Within r2SCAN+U+rVV10, K₃TiBr₆ (space group P2₁/c) is found to have a hole effective mass along b of 5.7 m_0.
Within hybrid DFT (HSE06), Nb₂CN (space group Amm2) is found to have a ΔEf of -0.76 eV/atom.